First-principles data

LaRhPdP2 (P4/nmm), (100) surface, 8.4 Å film by r2SCAN meta-GGA -> specific surface energy 1.23 J m⁻²
Al1 Au1 V1 (P4/nmm), (101) surface plane, terminated by Al over V by r2SCAN meta-GGA -> specific surface energy 1.69 J m⁻²
Ni2 Si3 (P6<sub>3</sub>/mmc), (10-10) surface plane, nonmagnetic calculation by r2SCAN meta-GGA -> specific surface energy 1.61 J m⁻²
Ca2TeF2 (P-3m1), (01-11) surface by r2SCAN meta-GGA -> specific surface energy 0.23 J m⁻²
ordered Hf<sub>0.25</sub>Ti<sub>0.75</sub>Si (Pmc2<sub>1</sub>), (110) surface plane, 8.3 Å thin film by r2SCAN meta-GGA -> specific surface energy 2.32 J m⁻²
cubic Laves phase YNi<sub>2</sub>, (111) surface plane, nonmagnetic calculation by r2SCAN meta-GGA -> specific surface energy 1.71 J m⁻²
Ga1 Ni3 Sb1 (P-6m2), (21-31) surface plane, nonmagnetic calculation by r2SCAN meta-GGA -> specific surface energy 1.65 J m⁻²
Al2 Co2 Si1 (P-3m1), (01-11) surface plane, terminated by Al over Co by r2SCAN meta-GGA -> specific surface energy 1.99 J m⁻²
Ce1 N4 Na1 Zr2 (R-3m), (01-18) surface plane by DFT (PBEsol) -> specific surface energy 1.02 J m⁻²
TaRuAu (I4mm), (110) surface, 9.3 Å film by r2SCAN meta-GGA -> specific surface energy 2.07 J m⁻²
Hg3ZnTe4 (I-42m), (100) surface, 6.4 Å film by SevenNet-0 (machine-learned potential) (remark: doubtful: the cells may differ in a second way, such as a distortion that only some of them made, so their differences needn't come from the stated change) -> specific surface energy 0.28 J m⁻²
Ge2 Li6 Zn1 (P3m1), (01-11) surface plane by r2SCAN meta-GGA -> specific surface energy 0.67 J m⁻²
Ca2 Ge3 Pd6 (P-62m), (10-10) surface plane, 12.6 Å thin film by r²SCAN+SOC (remark: doubtful: it includes the strain energy of another functional's geometry) -> specific surface energy 1.04 J m⁻²
Ti3Bi2 (R-3m), (10-11) surface, ending in Bi over Ti by r2SCAN meta-GGA -> specific surface energy 0.91 J m⁻²
As1 Ca1 Li1 (Pnma), (001) surface plane, 15.7 Å thin film by DFT-LDA (remark: doubtful: it includes the strain energy of another functional's geometry) -> specific surface energy 0.92 J m⁻²
TiNiSi (P-62m), (11-20) surface by r2SCAN meta-GGA -> specific surface energy 2.53 J m⁻²